First-principles data

compound; symmetry; method; remark; net magnetic moment [μB per formula unit]
tetragonal CoZnSe₂; P4̄m2; HSE12s; -; 0.00
orthorhombic Ag₆Ti₂HfMg₃; Cmmm; MS-PBEl; another spin order may be lower; 3.10
tetragonal AlReSi; I4mm; r2SCAN; -; 0.00
rhombohedral MoYSbO₇; R3̄; r2SCAN+rVV10; -; 0.00
monoclinic CaSr₃SiI₄; C2/m; r2SCAN+rVV10; -; 0.00
TlPbCr3Se6; C2; r2SCAN; -; 9.00
cubic TaK₃Te₄; I4̄3m; PBE; -; 0.00
Fe4CoSb4; I4/m; r2SCAN; -; 11.71
TiV2NbO8; Pmmm; RPBE; another spin order may be lower; 2.80
CoTiF6; Fm-3m; LDA; not the ground state; 3.00
monoclinic V₂MnCrO₈; C2/m; PBE+U; another spin order may be lower; 7.00
triclinic In₈MgBi₈Sr₇Ba₈O₄₈; P1; B3LYP; -; 0.00